When lithium gallate (LiGaO2) (No. 160) is calculated with PET-OMAD-S (machine-learned potential), the unit cell volume (hexagonal axes) is 129.7 Å³ and the number of atoms in the cell is 12.
We ran LDA on ordered Cd0.25Zn0.75S0.5Se0.5 (No. 38) and found that its conventional cell volume is 343.2 Å³, its number of atoms in the cell is 16 and its volume per atom is 21.45 Å³.